Within r2SCAN+rVV10, a pyrochlore Bi2Ir2O7 (110)/cubic BaZrO3 (110) stack (remark: this method failed a lab check: work of separation) is found to have a separation work of 1.47 J/m^2.

Within r2SCAN+rVV10, a cubic HfN (100)/B2 TbMg (110) stack is found to have a separation work of 2.36 J/m^2, a shortest interatomic distance across the interface of 2.35 Å and a contact potential across the interface of -1.50 eV.

Within r2SCAN+rVV10, a tetragonal MgF2 (101)/rhombohedral InGaZnO4 (11-20) stack is found to have a separation work of 0.58 J/m^2, a shortest interatomic distance across the interface of 2.04 Å and an interfacial dipole of 0.22 eV.

Within r2SCAN+rVV10, a body-centered tetragonal In (101)/cubic TaIr3 (100) stack, coincidence cell 3 is found to have a separation work of 3.83 J/m^2, a shortest interatomic distance across the interface of 2.71 Å and a contact potential across the interface of -0.971 eV.

a hexagonal TiSe (10-10)/trigonal Te (10-10) stack was studied in r2SCAN+rVV10 (remark: this method failed a lab check: work of separation), where its separation work equals 0.94 J/m^2.

an orthorhombic PdF4 (110)/hexagonal MoSe2 (0001) stack was studied in r2SCAN+rVV10, where its separation work equals 0.531 J/m^2, its shortest interatomic distance across the interface equals 2.69 Å and its interfacial dipole equals 3.42 eV.

I-4 ZnAl2Se4(100) on Amm2 KNbO3(100) was studied in r2SCAN+rVV10, where its separation work equals 0.141 J/m^2, its shortest interatomic distance across the interface equals 2.99 Å and its interfacial dipole equals 0.315 eV.

a cubic CaS (100)/orthorhombic Sb2Se3 (100) stack was studied in r2SCAN+rVV10, where its separation work equals 0.322 J/m^2, its shortest interatomic distance across the interface equals 2.96 Å and its interfacial dipole equals -0.196 eV.

P63/m Nb3Se4(10-10) on I-42m NiSi3P4(100) was studied in r2SCAN+rVV10 (remark: this method failed a lab check: work of separation), where its separation work equals 0.96 J/m^2.

Within r2SCAN+rVV10, a rhombohedral NiS (02-21)/half-Heusler LiAlSi (110) stack (remark: this method failed a lab check: work of separation) is found to have a separation work of 1.55 J/m^2.

a PbFCl-type LaSF (001)/tetragonal Cu2ZnSiTe4 (001) stack was studied in r2SCAN+rVV10, where its separation work equals 0.92 J/m^2, its shortest interatomic distance across the interface equals 2.42 Å and its interfacial dipole equals -0.05 eV.

an orthorhombic LaRh (001)/λ-LaBO3 (011) stack was studied in r2SCAN+rVV10 (remark: this method failed a lab check: work of separation), where its separation work equals 1.46 J/m^2.

an α-Al (111)/vacancy-ordered double perovskite Cs2ZrCl6 (111) stack was studied in r2SCAN+rVV10 (remark: this method failed a lab check: work of separation), where its separation work equals 0.268 J/m^2.

Within r2SCAN+rVV10, a film of Ag (111) on olivine-type Mg2SiO4 (100) (remark: this method failed a lab check: a work of adhesion's change between two substrates) is found to have an ideal work of separation (W_sep) of 0.74 J/m^2, a work of adhesion (capped at twice the metal surface energy) of 0.74 J/m^2 and a θc of 114 deg.

Within r2SCAN+rVV10, a monoclinic Pb2O3 (100)/tetragonal CuAlSe2 (110) stack is found to have a separation work of 0.94 J/m^2, a shortest interatomic distance across the interface of 1.74 Å and an interfacial dipole of -1.11 eV.

a film of Rh (001) on rock salt-type NaCl (110) was studied in r2SCAN+rVV10 (remark: this method failed a lab check: a work of adhesion's change between two substrates), where its ideal work of separation (W_sep) equals 0.79 J/m^2, its work of adhesion (capped at twice the metal surface energy) equals 0.79 J/m^2 and its θc equals 138 deg.

Within r2SCAN+rVV10, a trigonal SrZn2As2 (10-11)/cubic AlAs (110) stack is found to have a separation work of 0.529 J/m^2, a shortest interatomic distance across the interface of 2.45 Å and an interfacial dipole of -0.962 eV.

a cubic CsF (110)/orthorhombic AlInN2 (100) [wurtzite (11-20)] stack was studied in r2SCAN+rVV10, where its separation work equals 1.04 J/m^2, its shortest interatomic distance across the interface equals 1.75 Å and its interfacial dipole equals -3.78 eV.

Within r2SCAN+rVV10, a monoclinic MoO2 (100)/rhombohedral PdCoO2 (0001) stack is found to have a separation work of 2.96 J/m^2, a shortest interatomic distance across the interface of 1.98 Å and a contact potential across the interface of -0.188 eV.

a tetragonal ZrO2 (100)/cubic InP (110) stack was studied in r2SCAN+rVV10, where its separation work equals 0.698 J/m^2, its shortest interatomic distance across the interface equals 2.03 Å and its interfacial dipole equals -2.03 eV.

Pnma YF3(010) on Fd-3m C(110) was studied in r2SCAN+rVV10, where its separation work equals 0.325 J/m^2, its shortest interatomic distance across the interface equals 2.68 Å and its interfacial dipole equals 0.0427 eV.

a cubic GaAs (110)/cubic GaP (110) stack was studied in r2SCAN+rVV10, where its separation work equals 1.91 J/m^2, its shortest interatomic distance across the interface equals 2.34 Å and its interfacial dipole equals -0.06 eV.

bilayer ZrNBr (group 59) was studied in r2SCAN+rVV10, where its interfacial work of separation equals 0.223 J/m^2, its tangential stiffness equals 15.8 GPa/nm and its z_min(upper-layer nuclei) − z_max(lower-layer nuclei) equals 2.77 Å.

Within r2SCAN+rVV10, an anti-ThCr2Si2-type Gd2BiO2 (001)/cubic ZnSe (100) stack, coincidence cell 2 (remark: this method failed a lab check: work of separation) is found to have a separation work of 2.07 J/m^2.